Calculated properties

BaAg₂SiTe₃S (#8), CB electrons / r²SCAN with spin–orbit coupling (remark: The undoped crystal's own electrons and holes change the coefficient by 10 μV/K or more up to 10¹⁸ per cm³ at 900 K, and the second set's often at heavier doping and lower temperature too. Those values hang on the gap, and on giving electrons and holes the same relaxation time. r2SCAN usually makes a gap too narrow. HSE06 gives these bands a gap of 1.28 eV) / thermoelectric power (TEP) at 900 K with doping of 1e+18 per cubic centimetre: -533 μV K⁻¹ / thermoelectric power (TEP) at 900 K with doping of 1e+19 per cubic centimetre: -390 μV K⁻¹ / thermoelectric power (TEP) at 900 K with doping of 1e+20 per cubic centimetre: -210 μV K⁻¹ / thermoelectric power (TEP) at 900 K with doping of 1e+21 per cubic centimetre: -78 μV K⁻¹
Zn₂GeSiN₄ (#82), CB electrons / r²SCAN with spin–orbit coupling / thermoelectric power (TEP) at 900 K with doping of 1e+18 per cubic centimetre: -469 μV K⁻¹ / thermoelectric power (TEP) at 900 K with doping of 1e+19 per cubic centimetre: -274 μV K⁻¹ / thermoelectric power (TEP) at 900 K with doping of 1e+20 per cubic centimetre: -109 μV K⁻¹
Y6PdBr10 (P-1), holes / HSE06 with spin–orbit coupling / thermoelectric power (TEP) at 900 K with doping of 1e+18 per cubic centimetre: -201 μV K⁻¹ / thermoelectric power (TEP) at 900 K with doping of 1e+19 per cubic centimetre: 303 μV K⁻¹ / thermoelectric power (TEP) at 900 K with doping of 1e+20 per cubic centimetre: 292 μV K⁻¹ / thermoelectric power (TEP) at 900 K with doping of 1e+21 per cubic centimetre: 106 μV K⁻¹
Bi₂Sn₃Se₆ (#166), hole carriers / HSE06 with spin–orbit coupling / thermoelectric power (TEP) at 900 K with doping of 1e+18 per cubic centimetre: 97 μV K⁻¹ / thermoelectric power (TEP) at 900 K with doping of 1e+19 per cubic centimetre: 111 μV K⁻¹ / thermoelectric power (TEP) at 900 K with doping of 1e+20 per cubic centimetre: 184 μV K⁻¹ / thermoelectric power (TEP) at 900 K with doping of 1e+21 per cubic centimetre: 90 μV K⁻¹
ordered SnTe₀.₂Se₀.₈ (#12), CB electrons / HSE06 with spin–orbit coupling / thermoelectric power (TEP) at 900 K with doping of 1e+18 per cubic centimetre: -3 μV K⁻¹ / thermoelectric power (TEP) at 900 K with doping of 1e+19 per cubic centimetre: -43 μV K⁻¹ / thermoelectric power (TEP) at 900 K with doping of 1e+20 per cubic centimetre: -173 μV K⁻¹ / thermoelectric power (TEP) at 900 K with doping of 1e+21 per cubic centimetre: -78 μV K⁻¹
Sr₂BiAlS₅ (#36), CB electrons / HSE06 with spin–orbit coupling / thermoelectric power (TEP) at 900 K with doping of 1e+18 per cubic centimetre: -670 μV K⁻¹ / thermoelectric power (TEP) at 900 K with doping of 1e+19 per cubic centimetre: -472 μV K⁻¹ / thermoelectric power (TEP) at 900 K with doping of 1e+20 per cubic centimetre: -274 μV K⁻¹ / thermoelectric power (TEP) at 900 K with doping of 1e+21 per cubic centimetre: -80 μV K⁻¹
SrGaSbO (#186), hole carriers / r²SCAN with spin–orbit coupling / thermoelectric power (TEP) at 900 K with doping of 1e+18 per cubic centimetre: 530 μV K⁻¹ / thermoelectric power (TEP) at 900 K with doping of 1e+19 per cubic centimetre: 338 μV K⁻¹ / thermoelectric power (TEP) at 900 K with doping of 1e+20 per cubic centimetre: 161 μV K⁻¹ / thermoelectric power (TEP) at 900 K with doping of 1e+21 per cubic centimetre: 79 μV K⁻¹
Ca5ZnO6 (C2/m), holes / HSE06 with spin–orbit coupling / thermoelectric power (TEP) at 900 K with doping of 1e+18 per cubic centimetre: 898 μV K⁻¹ / thermoelectric power (TEP) at 900 K with doping of 1e+19 per cubic centimetre: 700 μV K⁻¹ / thermoelectric power (TEP) at 900 K with doping of 1e+20 per cubic centimetre: 502 μV K⁻¹ / thermoelectric power (TEP) at 900 K with doping of 1e+21 per cubic centimetre: 304 μV K⁻¹
AgAlSe2 (P42/m), electrons / r²SCAN with spin–orbit coupling / thermoelectric power (TEP) at 900 K with doping of 1e+18 per cubic centimetre: -602 μV K⁻¹ / thermoelectric power (TEP) at 900 K with doping of 1e+19 per cubic centimetre: -405 μV K⁻¹ / thermoelectric power (TEP) at 900 K with doping of 1e+20 per cubic centimetre: -223 μV K⁻¹ / thermoelectric power (TEP) at 900 K with doping of 1e+21 per cubic centimetre: -117 μV K⁻¹
Ag₂Te (silver telluride) (#19), hole carriers / r²SCAN with spin–orbit coupling (remark: The undoped crystal's own electrons and holes change the coefficient by 10 μV/K or more up to 10²⁰ per cm³ at 300 K, up to 10²⁰ at 600 K and up to 10²⁰ at 900 K, and the second set's often at heavier doping and lower temperature too. Those values, of which some even have their sign reversed, hang on the overlap, and on giving electrons and holes the same relaxation time. r2SCAN can close a real gap. HSE06 gives these bands no gap) / thermoelectric power (TEP) at 900 K with doping of 1e+18 per cubic centimetre: -11 μV K⁻¹ / thermoelectric power (TEP) at 900 K with doping of 1e+19 per cubic centimetre: -1 μV K⁻¹ / thermoelectric power (TEP) at 900 K with doping of 1e+20 per cubic centimetre: 71 μV K⁻¹ / thermoelectric power (TEP) at 900 K with doping of 1e+21 per cubic centimetre: 93 μV K⁻¹
Y₂Mo₃O₁₂ (yttrium molybdate) (#32), hole carriers / DFT-HSE06 (remark: The holes are so heavy that they may hop rather than move in bands, which the calculation assumes) / thermoelectric power (TEP) at 900 K with doping of 1e+18 per cubic centimetre: 882 μV K⁻¹ / thermoelectric power (TEP) at 900 K with doping of 1e+19 per cubic centimetre: 684 μV K⁻¹ / thermoelectric power (TEP) at 900 K with doping of 1e+20 per cubic centimetre: 486 μV K⁻¹ / thermoelectric power (TEP) at 900 K with doping of 1e+21 per cubic centimetre: 286 μV K⁻¹
CaTaNbO6 (P-31c), electrons / HSE06 with spin–orbit coupling / thermoelectric power (TEP) at 900 K with doping of 1e+18 per cubic centimetre: -887 μV K⁻¹ / thermoelectric power (TEP) at 900 K with doping of 1e+19 per cubic centimetre: -688 μV K⁻¹ / thermoelectric power (TEP) at 900 K with doping of 1e+20 per cubic centimetre: -490 μV K⁻¹ / thermoelectric power (TEP) at 900 K with doping of 1e+21 per cubic centimetre: -296 μV K⁻¹
defect chalcopyrite mercury indium selenide, hole carriers / r²SCAN with spin–orbit coupling (remark: The undoped crystal's own electrons and holes change the coefficient by 10 μV/K or more up to 10¹⁸ per cm³ at 900 K, and the second set's often at heavier doping and lower temperature too. Those values hang on the gap, and on giving electrons and holes the same relaxation time. r2SCAN usually makes a gap too narrow. HSE06 gives these bands a gap of 1.33 eV) / thermoelectric power (TEP) at 900 K with doping of 1e+18 per cubic centimetre: 630 μV K⁻¹ / thermoelectric power (TEP) at 900 K with doping of 1e+19 per cubic centimetre: 496 μV K⁻¹ / thermoelectric power (TEP) at 900 K with doping of 1e+20 per cubic centimetre: 306 μV K⁻¹ / thermoelectric power (TEP) at 900 K with doping of 1e+21 per cubic centimetre: 143 μV K⁻¹
AgIn(SO4)2 (C2/m), holes / r²SCAN with spin–orbit coupling (remark: The holes are so heavy that they may hop rather than move in bands, which the calculation assumes) / thermoelectric power (TEP) at 900 K with doping of 1e+18 per cubic centimetre: 824 μV K⁻¹ / thermoelectric power (TEP) at 900 K with doping of 1e+19 per cubic centimetre: 625 μV K⁻¹ / thermoelectric power (TEP) at 900 K with doping of 1e+20 per cubic centimetre: 426 μV K⁻¹ / thermoelectric power (TEP) at 900 K with doping of 1e+21 per cubic centimetre: 224 μV K⁻¹
SrBiO₃ (#167), hole carriers / r²SCAN with spin–orbit coupling (remark: The undoped crystal's own electrons and holes change the coefficient by 10 μV/K or more up to 10²¹ per cm³ at 300 K, up to 10²¹ at 600 K and up to 10²¹ at 900 K, and the second set's often at heavier doping and lower temperature too. Those values hang on the overlap, and on giving electrons and holes the same relaxation time. r2SCAN can close a real gap. HSE06 gives these bands no gap) / thermoelectric power (TEP) at 900 K with doping of 1e+18 per cubic centimetre: 6 μV K⁻¹ / thermoelectric power (TEP) at 900 K with doping of 1e+19 per cubic centimetre: 6 μV K⁻¹ / thermoelectric power (TEP) at 900 K with doping of 1e+20 per cubic centimetre: 6 μV K⁻¹ / thermoelectric power (TEP) at 900 K with doping of 1e+21 per cubic centimetre: 5 μV K⁻¹
black zinc diphosphide, CB electrons / HSE06 with spin–orbit coupling / thermoelectric power (TEP) at 900 K with doping of 1e+18 per cubic centimetre: -668 μV K⁻¹ / thermoelectric power (TEP) at 900 K with doping of 1e+19 per cubic centimetre: -471 μV K⁻¹ / thermoelectric power (TEP) at 900 K with doping of 1e+20 per cubic centimetre: -280 μV K⁻¹ / thermoelectric power (TEP) at 900 K with doping of 1e+21 per cubic centimetre: -103 μV K⁻¹
lanarkite (monobasic lead sulfate), CB electrons / r²SCAN with spin–orbit coupling / thermoelectric power (TEP) at 900 K with doping of 1e+18 per cubic centimetre: -610 μV K⁻¹ / thermoelectric power (TEP) at 900 K with doping of 1e+19 per cubic centimetre: -412 μV K⁻¹ / thermoelectric power (TEP) at 900 K with doping of 1e+20 per cubic centimetre: -222 μV K⁻¹ / thermoelectric power (TEP) at 900 K with doping of 1e+21 per cubic centimetre: -73 μV K⁻¹
Li4(OH)3Br (P21/m), electrons / HSE06 with spin–orbit coupling / thermoelectric power (TEP) at 900 K with doping of 1e+18 per cubic centimetre: -561 μV K⁻¹ / thermoelectric power (TEP) at 900 K with doping of 1e+19 per cubic centimetre: -364 μV K⁻¹ / thermoelectric power (TEP) at 900 K with doping of 1e+20 per cubic centimetre: -178 μV K⁻¹
BiGa₂O₂(AsO₄) (#15), CB electrons / HSE06 with spin–orbit coupling / thermoelectric power (TEP) at 900 K with doping of 1e+18 per cubic centimetre: -576 μV K⁻¹ / thermoelectric power (TEP) at 900 K with doping of 1e+19 per cubic centimetre: -378 μV K⁻¹ / thermoelectric power (TEP) at 900 K with doping of 1e+20 per cubic centimetre: -191 μV K⁻¹ / thermoelectric power (TEP) at 900 K with doping of 1e+21 per cubic centimetre: -52 μV K⁻¹
Ag2SnTe2Se (Cmc21), holes / HSE06 with spin–orbit coupling / thermoelectric power (TEP) at 900 K with doping of 1e+18 per cubic centimetre: -149 μV K⁻¹ / thermoelectric power (TEP) at 900 K with doping of 1e+19 per cubic centimetre: 199 μV K⁻¹ / thermoelectric power (TEP) at 900 K with doping of 1e+20 per cubic centimetre: 273 μV K⁻¹ / thermoelectric power (TEP) at 900 K with doping of 1e+21 per cubic centimetre: 104 μV K⁻¹
AgPdO2 (P2/m), holes / HSE06 with spin–orbit coupling / thermoelectric power (TEP) at 900 K with doping of 1e+18 per cubic centimetre: 664 μV K⁻¹ / thermoelectric power (TEP) at 900 K with doping of 1e+19 per cubic centimetre: 566 μV K⁻¹ / thermoelectric power (TEP) at 900 K with doping of 1e+20 per cubic centimetre: 370 μV K⁻¹ / thermoelectric power (TEP) at 900 K with doping of 1e+21 per cubic centimetre: 183 μV K⁻¹
CoAsS (cobalt sulfarsenide) (#198), hole carriers / HSE06 with spin–orbit coupling / thermoelectric power (TEP) at 900 K with doping of 1e+18 per cubic centimetre: 730 μV K⁻¹ / thermoelectric power (TEP) at 900 K with doping of 1e+19 per cubic centimetre: 532 μV K⁻¹ / thermoelectric power (TEP) at 900 K with doping of 1e+20 per cubic centimetre: 336 μV K⁻¹ / thermoelectric power (TEP) at 900 K with doping of 1e+21 per cubic centimetre: 157 μV K⁻¹
Ag2Se (P212121), electrons / HSE06 with spin–orbit coupling / thermoelectric power (TEP) at 900 K with doping of 1e+18 per cubic centimetre: -43 μV K⁻¹ / thermoelectric power (TEP) at 900 K with doping of 1e+19 per cubic centimetre: -52 μV K⁻¹ / thermoelectric power (TEP) at 900 K with doping of 1e+20 per cubic centimetre: -58 μV K⁻¹
BaCa₃Si₁₀O₆N₁₂ (#1), hole carriers / HSE06 with spin–orbit coupling / thermoelectric power (TEP) at 900 K with doping of 1e+18 per cubic centimetre: 722 μV K⁻¹ / thermoelectric power (TEP) at 900 K with doping of 1e+19 per cubic centimetre: 524 μV K⁻¹ / thermoelectric power (TEP) at 900 K with doping of 1e+20 per cubic centimetre: 326 μV K⁻¹ / thermoelectric power (TEP) at 900 K with doping of 1e+21 per cubic centimetre: 136 μV K⁻¹
AgGeF₅ (#15), hole carriers / r²SCAN with spin–orbit coupling (remark: The holes are so heavy that they may hop rather than move in bands, which the calculation assumes) / thermoelectric power (TEP) at 900 K with doping of 1e+18 per cubic centimetre: 900 μV K⁻¹ / thermoelectric power (TEP) at 900 K with doping of 1e+19 per cubic centimetre: 701 μV K⁻¹ / thermoelectric power (TEP) at 900 K with doping of 1e+20 per cubic centimetre: 502 μV K⁻¹ / thermoelectric power (TEP) at 900 K with doping of 1e+21 per cubic centimetre: 303 μV K⁻¹
YAl7N8 (Cm), electrons / HSE06 with spin–orbit coupling / thermoelectric power (TEP) at 900 K with doping of 1e+18 per cubic centimetre: -481 μV K⁻¹ / thermoelectric power (TEP) at 900 K with doping of 1e+19 per cubic centimetre: -286 μV K⁻¹ / thermoelectric power (TEP) at 900 K with doping of 1e+20 per cubic centimetre: -116 μV K⁻¹
BaGaAlO₄ (#5), hole carriers / HSE06 with spin–orbit coupling / thermoelectric power (TEP) at 900 K with doping of 1e+18 per cubic centimetre: 807 μV K⁻¹ / thermoelectric power (TEP) at 900 K with doping of 1e+19 per cubic centimetre: 609 μV K⁻¹ / thermoelectric power (TEP) at 900 K with doping of 1e+20 per cubic centimetre: 411 μV K⁻¹ / thermoelectric power (TEP) at 900 K with doping of 1e+21 per cubic centimetre: 217 μV K⁻¹
thortveitite-type magnesium pyroarsenate (#12), CB electrons / r²SCAN with spin–orbit coupling / thermoelectric power (TEP) at 900 K with doping of 1e+18 per cubic centimetre: -528 μV K⁻¹ / thermoelectric power (TEP) at 900 K with doping of 1e+19 per cubic centimetre: -331 μV K⁻¹ / thermoelectric power (TEP) at 900 K with doping of 1e+20 per cubic centimetre: -151 μV K⁻¹
Al₂GeTe₄ (#82), hole carriers / r²SCAN with spin–orbit coupling (remark: The undoped crystal's own electrons and holes change the coefficient by 10 μV/K or more up to 10¹⁸ per cm³ at 600 K and up to 10¹⁹ at 900 K, and the second set's often at heavier doping and lower temperature too. Those values hang on the gap, and on giving electrons and holes the same relaxation time. r2SCAN usually makes a gap too narrow. HSE06 gives these bands a gap of 0.88 eV) / thermoelectric power (TEP) at 900 K with doping of 1e+18 per cubic centimetre: 109 μV K⁻¹ / thermoelectric power (TEP) at 900 K with doping of 1e+19 per cubic centimetre: 369 μV K⁻¹ / thermoelectric power (TEP) at 900 K with doping of 1e+20 per cubic centimetre: 293 μV K⁻¹ / thermoelectric power (TEP) at 900 K with doping of 1e+21 per cubic centimetre: 103 μV K⁻¹
Ag₂SnTeS₂ (#36), CB electrons / HSE06 with spin–orbit coupling / thermoelectric power (TEP) at 900 K with doping of 1e+18 per cubic centimetre: -403 μV K⁻¹ / thermoelectric power (TEP) at 900 K with doping of 1e+19 per cubic centimetre: -218 μV K⁻¹ / thermoelectric power (TEP) at 900 K with doping of 1e+20 per cubic centimetre: -93 μV K⁻¹
BaGa₂O₄ (barium gallate) (#9), hole carriers / r²SCAN with spin–orbit coupling (remark: The holes are so heavy that they may hop rather than move in bands, which the calculation assumes) / thermoelectric power (TEP) at 900 K with doping of 1e+18 per cubic centimetre: 856 μV K⁻¹ / thermoelectric power (TEP) at 900 K with doping of 1e+19 per cubic centimetre: 657 μV K⁻¹ / thermoelectric power (TEP) at 900 K with doping of 1e+20 per cubic centimetre: 459 μV K⁻¹ / thermoelectric power (TEP) at 900 K with doping of 1e+21 per cubic centimetre: 262 μV K⁻¹
YCuOS (P4/nmm), electrons / r²SCAN with spin–orbit coupling / thermoelectric power (TEP) at 900 K with doping of 1e+18 per cubic centimetre: -532 μV K⁻¹ / thermoelectric power (TEP) at 900 K with doping of 1e+19 per cubic centimetre: -336 μV K⁻¹ / thermoelectric power (TEP) at 900 K with doping of 1e+20 per cubic centimetre: -162 μV K⁻¹ / thermoelectric power (TEP) at 900 K with doping of 1e+21 per cubic centimetre: -80 μV K⁻¹